Simulation summary

We ran HSE06 on strontium metasilicate (space group P-1, triclinic) (temperature: 300) and found that its lattice thermal conductivity (LTC) along the highest-LTC direction, HSE06-BTE, 300 K is 2.85 W/m·K, its average lattice thermal conductivity without isotope scattering at 300 K from the Boltzmann transport equation using HSE06 is 2.20 W/m·K, its 4ph share of the total scattering rate of heat-carrying phonons at 300 K (HSE06 phonon BTE) is 6.2 %, its thermal-conductivity-weighted median phonon mean free path at 300 K from HSE06 BTE calculations is 28.0 nm, its 300 K lattice thermal conductivity (LTC) along a from the Peierls–Boltzmann equation using HSE06 is 2.11 W/m·K and its HSE06-BTE κl ∥ b at 300 K is 2.17 W/m·K. We ran HSE06 on corundum-type Ti2O3 (space group R-3c) (temperature: 300) and found that its lattice thermal conductivity (LTC) along the highest-LTC direction, HSE06-BTE, 300 K is 23.66 W/m·K, its average lattice thermal conductivity without isotope scattering at 300 K from the Boltzmann transport equation using HSE06 is 20.73 W/m·K, its 4ph share of the total scattering rate of heat-carrying phonons at 300 K (HSE06 phonon BTE) is 1.7 %, its thermal-conductivity-weighted median phonon mean free path at 300 K from HSE06 BTE calculations is 68.1 nm, its 300 K lattice thermal conductivity (LTC) along a from the Peierls–Boltzmann equation using HSE06 is 18.91 W/m·K and its HSE06-BTE κl ∥ b at 300 K is 18.91 W/m·K. As measured, Ti2O3 (R-3c) has a thermal conductivity of 4.4 W/(m K) (corundum type, 298 K, lattice part).